[MACE-MPA-0 (machine-learned potential)] TlNa (Pm-3m): unit-cell volume (Z = 1) = 58.72 Å³
[DFT (r2SCAN)] NiMoWB2 (Imm2): unit cell volume = 102.2 Å³, number of formula units Z = 2, volume per atom = 10.22 Å³
[r2SCAN+rVV10] In8Zn5HgPbSe20 (I-4): cell volume V (Z = 2) = 1880 Å³
[DFT (r2SCAN)] Ba2C2Br (C2/c): volume of the conventional unit cell = 561.1 Å³, number of formula units Z = 4, volume per atom = 28.05 Å³
[optB86b-vdW] Zr4HI5 (C2/m): cell volume (Z = 2) = 543.4 Å³
[r2SCAN+rVV10] SbBPAs (R3m): unit cell volume (hexagonal axes, Z = 3) = 223.2 Å³
[PET-OMAD-S (machine-learned potential)] Al6P5As (R3): volume of the unit cell (hexagonal axes, Z = 3) = 750.3 Å³
[DFT (r2SCAN)] AlTi2N MAX phase: unit cell volume (8 atoms) = 104.6 Å³